Crystal  Space group  Method  Result
CaPtAu2  P4/mmm  optPBE-vdW  elastic stiffness constant C13 88.32 GPa; elastic stiffness constant C33 133.8 GPa; elastic stiffness constant C44 42.56 GPa; directionally averaged bare plasma frequency 4.862 eV; unscreened plasma energy in the basal plane 5.151 eV; c-axis Drude plasma frequency 4.228 eV
trigonal SrPtF6  P-31c, trigonal  r2SCAN  Vzz(Sr) -1.34 ×10²¹ V/m²; ηQ(Sr) 0.00; absolute value of eQV_zz/h at the strontium nucleus 9.92 MHz; highest ν_NQR(Sr) 1.65 MHz; Vzz(F) 21.2 ×10²¹ V/m²; ηQ(F) 0.06